Computed values

Formula, Space group, Case, Functional, Remark, Surface energy σ [J/m²]
SF8(10-1) slab, "P-1, No. 2", -, r2SCAN+rVV10, -, 0.1
Bi2O5B(201) slab, "Cmc21, No. 36", -, r2SCAN+rVV10, -, 0.7
Sn2In4ZnCdAs8(11-2) slab, "C2, No. 5", -, r2SCAN+rVV10, -, 0.7
GdCo2, Fd-3m, (211) surface, r2SCAN, -, 1.5
Ni2TiHf(100) slab, "P21/m, No. 11", 4.7 Å film, PBEsol, -, 1.9
Ag2CdSiTeS3, Cm, (001) surface, r2SCAN, -, 0.3
NaRbS(100) slab, "P4/nmm, No. 129", terminated by half a plane of NaRbS over NaRbS, r2SCAN+rVV10, -, 0.5
Al6Fe5(114) slab, "Immm, No. 71", -, r2SCAN, -, 1.9
HgAg2(031) slab, "Immm, No. 71", -, r2SCAN+rVV10, -, 1.0
Ti2Pr2O5S2(001) slab, "I4/mmm, No. 139", terminated by S over Pr, r2SCAN, -, 0.3
B2 PdSc(111) slab, -, -, r2SCAN, -, 1.5
Zn4Rh3Li(116) slab, "I4/mmm, No. 139", -, r2SCAN, -, 1.7
BiIn2Sb(102) slab, "I-42d, No. 122", -, r2SCAN+rVV10, -, 0.5
GaCsSBr2(20-1) slab, "C2/m, No. 12", -, r2SCAN, -, 0.1
Al2GaP3(13-3) slab, "Cc, No. 9", -, r2SCAN, -, 1.0
Sc10O6Se9(130) slab, "C2/m, No. 12", -, r2SCAN+rVV10, perhaps lowered by a distortion, 0.8
InZn3Sr3(100) slab, "Cmcm, No. 63", terminated by InZn3Sr3 over InZn3Sr3, r2SCAN, -, 0.7
HfIrGe, Pnma, "(100) surface, 9.7 Å film", r2SCAN+D3(BJ)+SOC, doubtful: it includes the strain energy of another functional's geometry, 2.4
BeSi2S(01-15) slab, "R3m, No. 160", -, r2SCAN, may be polar, 1.0
VAlInF6(11-20) slab, "P312, No. 149", terminated by F over F and F, r2SCAN+U, -, 0.5
MnYGe(001) slab, "Pnma, No. 62", terminated by half a plane of Mn over half a plane of Mn and Ge, r2SCAN, -, 1.4
NbMgCsO4(110) slab, "F-43m, No. 216", -, r2SCAN, -, 0.7
dirhodium trisulfide(0001) slab, "R-3, No. 148", -, r2SCAN, -, 0.8